Computed values

With r²SCAN, we obtain for Ag<sub>7</sub>ScF<sub>12</sub> (R-3, #148) a magnetization of 0.079 T and a DOS spin polarization at E<sub>F</sub> of -98 %.